DFT results

orthorhombic BaHf4N6 (No. 63) by the Bethe-Salpeter equation for an X-ray absorption spectrum (on r²SCAN's bands) (remark: at one of N's 4 sites) → Bethe–Salpeter N 1s photoabsorption cross section at the lowest-energy peak 1.94 Mb